Task: estimate the DFT-r2SCAN result for ZrNbN2 (P-6m2).
Answer: heat of formation -1.57 eV atom⁻¹

Task: estimate the r2SCAN+rVV10 result for AuBa2Li7 (I4/mmm).
Answer: heat of formation -0.15 eV atom⁻¹

Q: What does r2SCAN+rVV10 give for YKCs2Br6 (P4_2/m)?
A: The heat of formation is -2.13 eV atom⁻¹.

Task: estimate the DFT-PBEsol result for Cu3ZnBe2 (P-3m1).
Answer: heat of formation -0.07 eV atom⁻¹

Q: What does DFT-PBEsol give for PtCo5 (P2/m)?
A: The heat of formation is 0.01 eV atom⁻¹.

Q: What does r2SCAN+rVV10 give for BiLaTe2 (P4/mmm)?
A: The heat of formation is -0.93 eV atom⁻¹.

Q: What does DFT-r2SCAN give for Ag2PdO2 (Immm)?
A: The heat of formation is -0.32 eV atom⁻¹.

Task: estimate the DFT-r2SCAN result for CaPtC2N2 (P2_1/m).
Answer: heat of formation -0.40 eV atom⁻¹

Q: What does optB88-vdW give for SnZnPt6 (Fm-3m) (remark: doubtful: it includes the strain energy of another functional's geometry)?
A: The heat of formation is -0.30 eV atom⁻¹.

Q: What does DFT-PBEsol give for Zr2MoC (P63/mmc)?
A: The heat of formation is -0.22 eV atom⁻¹.

Q: What does DFT-r2SCAN give for LaSbS (I4/mmm)?
A: The heat of formation is -1.81 eV atom⁻¹.

Q: What does r2SCAN+D3 give for lutetium carbodiimide (Lu2(CN2)3) (P6/mmm)?
A: The heat of formation is -0.90 eV atom⁻¹.